Simulation summary

Q: What does r2SCAN+rVV10 give for TlYMgCl6 (space group P-31c)?
A: The mean Bader basin volume (Tl) is 32.7 Å³, the mean Bader basin volume (Y) is 13.9 Å³, the mean Bader basin volume (Mg) is 5.5 Å³ and the mean Bader basin volume (Cl) is 34.0 Å³.

Task: estimate the r2SCAN+rVV10 result for KCdSb (space group No. 129) (300 K).
Answer: cubic forces at classical thermal displacements percent of harmonic 26, four phonon percent of heat carrying phonons scattering 10 and tunnelling percent of conductivity 6

Task: estimate the r2SCAN result for Rh$_{2}$Sn on a ZnO(10-10) substrate.
Answer: interface energy 0.65 J/m²

Q: What does r2SCAN give for AuGeSi (space group Amm2)?
A: The absorption of a small sphere in water (400 to 700 nm) is 8.0 μm²/μm³ and the absorption of a small sphere in water (700 to 1350 nm) is 4.6 μm²/μm³.

Task: estimate the PBE0 result for a Mg substitutional on Sc adjacent to a N substitutional on O (Mg$_{Sc}$–N$_{O}$) in bixbyite Sc$_{2}$O$_{3}$.
Answer: binding energy (positive if they attract) (Mg_Sc(-1) + N_O(+4) → Mg_Sc–N_O(+3)) 1.63 eV, binding energy (positive if they attract) (Mg_Sc(-1) + N_O(+3) → Mg_Sc–N_O(+2)) 1.85 eV, binding energy (positive if they attract) (Mg_Sc(-1) + N_O(+2) → Mg_Sc–N_O(+1)) 0.83 eV, binding energy (positive if they attract) (Mg_Sc(-1) + N_O(+1) → Mg_Sc–N_O(0)) 0.48 eV, binding energy (positive if they attract) (Mg_Sc(-1) + N_O(0) → Mg_Sc–N_O(-1)) 0.08 eV and binding energy (positive if they attract) (Mg_Sc(-1) + N_O(-1) → Mg_Sc–N_O(-2)) -0.57 eV

Q: What does r2SCAN give for KCmMo$_{2}$O$_{8}$ (space group No. 82)?
A: The net moment is 0.00 μB per formula unit.

Q: What does r2SCAN+U give for Ni$_{2}$CrTi$_{3}$(PO$_{4}$)$_{6}$ (space group No. 146)?
A: The vibrational free energy (50 K) is 92 meV/atom, the vibrational free energy (100 K) is 91 meV/atom, the vibrational free energy (200 K) is 85 meV/atom, the vibrational free energy (298 K) is 72 meV/atom, the vibrational free energy (600 K) is 2 meV/atom and the vibrational free energy (1000 K) is -142 meV/atom.

Task: estimate the r2SCAN with HSE06 band edges result for Al on Be's site in wurtzite BeSe (space group P63mc).
Answer: unpaired electrons (charge +1) 0.00, unpaired electrons (charge 0) 1 and unpaired electrons (charge -1) 0.00